First-principles data

r2SCAN+rVV10 with HSE06 band edges run on C6H2PO2F5 (P21), missing F atom (VF), site 2a at 0.21 0.46 0.24, in the growth that favours it most finished: formation energy (charge +1, Fermi level at VBM) = 2.15 eV, formation energy (charge 0, Fermi level at VBM) = 1.52 eV, formation energy (charge -1, Fermi level at VBM) = 4.60 eV
r2SCAN+rVV10 with HSE06 band edges run on ordered Cd0.25Zn0.75Se (Amm2), Se antisite on the Zn site (SeZn), site 4e at 0.5 0.25 0.25, in the growth that favours it most (remark: further charges may be stable) finished: formation energy (charge +2, Fermi level at VBM) = 0.98 eV, formation energy (charge +1, Fermi level at VBM) = 1.08 eV, formation energy (charge 0, Fermi level at VBM) = 1.49 eV, formation energy (charge -1, Fermi level at VBM) = 3.11 eV, formation energy (charge -2, Fermi level at VBM) = 4.63 eV